Computed values

[PBEsol0+SOC] Si5GeSn4 [I-4m2, No. 119]: unit cell volume = 505.3 Å³, number of formula units Z = 2, volume per atom = 25.26 Å³
[GFN1-xTB (tight binding)] WTiS2Se2 [P-6m2, No. 187] (remark: doubtful: it relaxed to a cell whose proportions differ from the given one's by over 8%): unit cell volume (6 atoms) = 106.1 Å³
[PBEsol] Ta2WNbP4 [P-6m2, No. 187]: unit cell volume (8 atoms) = 121.3 Å³
[WC] BiVF6 [R-3, No. 148] (remark: doubtful: it relaxed to a cell whose proportions differ from the given one's by over 8%): volume of the unit cell (hexagonal axes, Z = 3) = 354.1 Å³, volume per atom = 14.75 Å³
[HSE06] LaBi2O4Cl [P4/mmm, No. 123]: cell volume = 142.8 Å³, number of atoms in the cell = 8
[r2SCAN] Mg3GaN [Pm-3m]: cell volume (Z = 1) = 76.95 Å³
[r2SCAN+U+rVV10, at 300 K with vibrations] CrOCl [Pmmn, No. 59]: unit cell volume = 96.18 Å³, number of atoms in the cell = 6
[r2SCAN] LuHfRu2 [Fm-3m, No. 225]: cell volume (Z = 4) = 278.1 Å³, volume per atom = 17.38 Å³